Calculated properties

With r²SCAN-L, we obtain for a neutral vacancy on the Pd sublattice (site 4 of 5) in AlPd₁₂Mg₃ (P4/mmm, #123) (32-atom supercell, elemental reference states) (remark: doubtful: it includes the strain energy of another functional's geometry) a formation enthalpy of 1.06 eV. With G0W0 from r²SCAN, we obtain for SnKS₂ (P6₃/mmc, #194) (start: r²SCAN) a G0W0 quasiparticle lifetime of electrons 2 eV above the Fermi level of 10.4 fs, a G0W0 electron inelastic mean free path at 2 eV of 4.4 nm and a G0W0 electron inelastic mean free path at 5 eV of 0.8 nm. With r²SCAN, we obtain for IrTaHf (Pmmn, #59) a Hf 5d PDOS at EF (states/eV/Hf atom) of 0.56, a Ta 5d PDOS at EF (states/eV/Ta atom) of 0.82 and an Ir 5d PDOS at EF (states/eV/Ir atom) of 0.32. Calculations on CuVGe₂ (P4/nmm, #129) with r²SCAN yield a CIE 1976 lightness of 79, a redness (a*) of -2, a b* value of 5 and a C* (CIELAB color) of 5. With r²SCAN, we obtain for PtV₅ (P1̄, #2) a volume per atom of 13.4 Å^3/atom. With r²SCAN+rVV10, we obtain for UAgFrSe₃ (Cmcm, #63) a ρ of 7.25 g cm⁻³ and a ΔEf with SOC of -1.284 eV/atom. With r²SCAN, we obtain for CsH3PO3F (P21/c) an Eg (r2SCAN, no SOC) of 7.43 eV. With r²SCAN, we obtain for Nb₅Ge₃C (P6₃/mcm, #193) a CIE 1976 lightness of 77, a redness (a*) of 2, a b* value of 5 and a C* (CIELAB color) of 5. Calculations on Pd3VTe4 (R3m) with r²SCAN+rVV10 yield a net magnetization of 0.00 μ_B/atom. Calculations on Co2TaSe3 (P21/m) with r²SCAN+rVV10 yield a Co 3d PDOS at EF (states/eV/Co atom) of 0.058, a Ta 5d PDOS at EF (states/eV/Ta atom) of 0.061 and a Se 4p PDOS at EF (states/eV/Se atom) of 0.025. Calculations on GdTiGe (I4/mmm) with r²SCAN yield an elastic modulus c11 of 140 GPa, an elastic modulus c12 of 64.9 GPa, an elastic modulus c13 of 55.1 GPa, an elastic modulus c33 of 165 GPa, an elastic modulus c44 of 56.7 GPa and an elastic modulus c66 of 93.7 GPa. Calculations on Ca3Ta2Nb4O12 (Pmc21) with Boltzmann equation in the hybrid HSE06 yield a ratio of coherences' conductivity κC to total lattice thermal conductivity at 300 K (Boltzmann equation, HSE06) of 37.06 % and a HSE06 average phonon linewidth-to-frequency ratio at 300 K of 4.4 %. With r²SCAN, we obtain for the (100) surface of Y3Ni4Al2 (C2/m) (ending in Ni over Y) a workfunction of 3.40 eV. With r²SCAN+rVV10, we obtain for F-43m SiC(110) on P42/mnm MgF2(110) an interface separation energy of 1.15 J/m^2, a shortest interatomic distance across the interface of 1.65 Å and an interface dipole Δ of 0.896 eV. With r²SCAN, we obtain for Cd2ZnPuO6 (R3) an E above hull of 53 meV atom⁻¹, an E_coh per atom of 4.24 eV/atom, a ρ of 8.26 g cm⁻³ and a ΔEf with SOC of -1.901 eV/atom. With GGA-PBEsol, we obtain for HgCd₄S₂Se₃ (Cm, #8) a volume per atom of 27.0 Å^3/atom. With r²SCAN+rVV10, we obtain for NpPd₂K₂Se₄ (C2/m, #12) a plasma frequency of 1.68 eV, an rms band velocity at the Fermi level of 2.21 ×10⁵ m/s, a product of resistivity and mean free path of 40.9 ×10⁻¹⁶ Ω m², a min. plasma freq. of 0.51 eV, a highest plasma frequency ωp in any direction of 2.68 eV and a resistivity × MFP along the best axis of 16.5 ×10⁻¹⁶ Ω m². Calculations on ZnPt₂Co (P4/mmm, #123) with r²SCAN yield a bandgap calculated with spin–orbit coupling (SOC) of 0.00 eV. Calculations on Al₂ZnSeTe₃ (P1, #1) (-0.75% strain applied along the [001] axis) with PET-MAD-S 1.6+D3(BJ) (machine-learned potential) yield a volume per atom of 28.5 Å^3/atom. Calculations on Sn-119 Mossbauer data on half-Heusler SnInLi with r²SCAN yield a Sn isomer shift δ (vs. CaSnO₃ or SnO₂) of 1.99 mm/s and a tin quadrupole splitting Δ of 0.00 mm/s. Calculations on 1L α-In₂Se₃ (octahedral In down)/TaC (100) with r²SCAN+rVV10 (remark: the sheet didn't stay whole) yield an unrelaxed work of adhesion of 1.40 J/m^2, an interlayer distance of 2.78 Å and a contact work function of 3.64 eV. With r²SCAN, we obtain for Au₂Ag₂La (C2/m, #12) a shear modulus of 16.9 GPa, a Young's modulus of 47.4 GPa, a Poisson ratio (ν) of 0.41, a ρ of 11.4 g cm⁻³, a bulk modulus of elasticity of 82.6 GPa and a universal anisotropy index (5G_V/GR + KV/KR − 6) of 4.3. With r²SCAN+rVV10, we obtain for Sr2YZrAs4 (P2/m) a shear modulus of 36.2 GPa, a Young's modulus of 91.9 GPa, a Poisson ratio (ν) of 0.27, a ρ of 5.21 g cm⁻³, a bulk modulus of elasticity of 66.8 GPa and a universal anisotropy index (5G_V/GR + KV/KR − 6) of 1.5. Calculations on W at the Hf position in Ga₅RuHf (P4/mmm, #123) (site fraction 1/4) with HSE yield a substitution energy E_sub of 3.06 eV. Calculations on cubic Ge (110)/cubic GaAs (110) with r²SCAN+rVV10 yield an interface separation work (W_sep) of 2.10 J/m^2, a shortest interatomic distance across the interface of 2.43 Å and an interface dipole Δ of 0.14 eV. With BLYP, we obtain for La2ZnSi (Fm-3m) a density of states within about 0.2 eV of the Fermi energy of 0.760 states/eV per atom and a mean Fermi speed of 3.550 10⁵ m/s. With r²SCAN with spin–orbit coupling, we obtain for K₂Se₂ (P6̄2m, #189) (remark: The undoped crystal's own electrons and holes change the coefficient by 10 μV/K or more up to 10¹⁹ per cm³ at 900 K, and the second set's often at heavier doping and lower temperature too. Those values, of which some even have their sign reversed, hang on the gap, and on giving electrons and holes the same relaxation time. r2SCAN usually makes a gap too narrow. HSE06 gives these bands a gap of 1.54 eV) an a-axis electrical conductivity per relaxation time σ/τ of the undoped material at 600 K of 0.00024 ×10¹⁸ per Ω m s, an a-axis electrical conductivity per relaxation time σ/τ of the undoped material at 900 K of 0.0067 ×10¹⁸ per Ω m s, a σcc/τ at zero doping and T = 600 K of 0.0040 ×10¹⁸ per Ω m s and a σcc/τ at zero doping and T = 900 K of 0.17 ×10¹⁸ per Ω m s. Calculations on ZnCdMg₃₀O₃₂ (P4/mmm, #123) with r²SCAN yield a one-dimensional rms displacement of Mg atoms at 0 K of 0.047 Å, a one-dimensional rms displacement of Cd atoms at 0 K of 0.032 Å, a one-dimensional rms displacement of Zn atoms at 0 K of 0.039 Å and a one-dimensional rms displacement of O atoms at 0 K of 0.051 Å. Calculations on CrInF₃ (P1̄, #2) with r²SCAN+U+rVV10 yield a shear modulus of 13.1 GPa, a Young's modulus of 33.4 GPa, a Poisson ratio (ν) of 0.28, a ρ of 4.80 g cm⁻³, a bulk modulus of elasticity of 21.7 GPa and a universal anisotropy index (5G_V/GR + KV/KR − 6) of 5.0. Calculations on CB electrons in Bi₂SiO₅ (C2/c, #15) with r²SCAN with spin–orbit coupling yield a maximum S²σ/τ at 300 K of 6.6 ×10¹⁰ W/(m K² s), a maximum S²σ/τ at 600 K of 9.0 ×10¹⁰ W/(m K² s) and a maximum S²σ/τ at 900 K of 10 ×10¹⁰ W/(m K² s). Calculations on a neutral Ti vacancy in K2TiS3 (C2/c) (24-atom cell, from the pure elements) with LAK (remark: doubtful: it includes the strain energy of another functional's geometry) yield a formation enthalpy of 6.51 eV. Calculations on the Al₃NiPt₂Hf₃ (101̄0) surface (P6̄2m, #189) (12.2 Å thin film) with optPBE-vdW (remark: doubtful: it includes the strain energy of another functional's geometry) yield a γ_surf of 2.11 J/m^2.